Simulation summary

V2Hf3N5 (Immm) | PBE (remark: another spin order may be lower) | magnetic moment 3.28 μB/formula unit
Al5As4P (I-4) | r²SCAN+rVV10 | net magnetic moment 0.00 μB per formula unit
CoNbSe2 (P-4m2) | rVV10 | net magnetic moment 0.38 μB/formula unit
ZnHg2RhTm4 (I4/mmm) | r2SCAN (remark: 4f moments left out) | magnetic moment 0.00 μB per formula unit
fluorite-type lanthanum dihydride (Fm-3m) | LDA | magnetic moment per formula unit 0.00 μB
Y2Mg3P4 (P2/m) | r²SCAN+rVV10 | magnetic moment 0.00 μB/formula unit
Ba2Sc2Se5 (Ima2) | r2SCAN | magnetic moment per formula unit 0.00 μB
B2 IrLu | r2SCAN | magnetic moment 0.00 μB/formula unit
SmLiO2 (Pnma) | PBE (remark: 4f moments left out) | total magnetic moment 0.00 μB/formula unit
MoTaTi2C4 (P2/m) | PBEsol | magnetic moment 0.00 μB/formula unit
Hf2C (P42/mnm) | r2SCAN | magnetic moment per formula unit 0.00 μB
V6PdSi (Pm-3) | r2SCAN | net magnetic moment 2.44 μB/formula unit
IrCoNbMg (F-43m) | r2SCAN | magnetic moment 0.00 μB per formula unit
AlB2-type VB2 (P6/mmm) | vdW-DF3-opt2 | magnetic moment 0.00 μB/formula unit
PdCoFe2 (Cmcm) | PBEsol (remark: another spin order may be lower) | net moment per formula unit 7.33 μB
ZrPbO4 (P2/c) | PBEsol | net magnetic moment 0.00 μB per formula unit
Ir2AsPO8 (Imm2) | vdW-DF-cx (remark: doubtful: the cell isn't fully relaxed; another spin order may be lower) | magnetic moment per formula unit 0.97 μB
CrCsICl2 (I4/mcm) | r2SCAN | total magnetic moment per formula unit 4.0 μB
Ta3MnBa4O12 (Im-3m) | r²SCAN+U | net magnetic moment 4.0 μB per formula unit
Al4PdNiMn2 (Pmmm) | SOGGA (remark: another spin order may be lower) | net moment m per formula unit 4.02 μB
Cs6Si43H6 (R32) | r2SCAN | magnetic moment 0.00 μB per formula unit
BeEuF4 (I41/a) | r²SCAN+rVV10 | net magnetic moment 7.00 μB per formula unit
Cu2TiO4 (C2/m) | r2SCAN | total spin moment 0.00 μB per formula unit
NH4PbI3 (Pnma) | r²SCAN+rVV10 | net moment per formula unit 0.00 μB
Cs4PaO5 (P-1) | r2SCAN | total magnetic moment 0.00 μB/formula unit
Ta2Pa (I4/mmm) | r2SCAN | total magnetic moment 0.00 μB/formula unit
GaRh2La2 (C2/c) | r2SCAN | magnetic moment per formula unit 0.00 μB
Pu4O4ICl3 (I4mm) | r2SCAN (remark: another spin order may be lower) | total spin moment per formula unit 20.00 μB
Cr2Mn3RbS8 (C2/m) | PBEsol (remark: another spin order may be lower) | net magnetic moment 12.69 μB per formula unit
Ni2NaAs2 (I4/mmm) | r2SCAN | net magnetic moment 0.00 μB/formula unit
MgIr8Al7 (P4/mmm) | r2SCAN | total magnetic moment 0.00 μB/formula unit
CuPt3Y2 (R-3m) | r2SCAN | total spin moment 0.00 μB per formula unit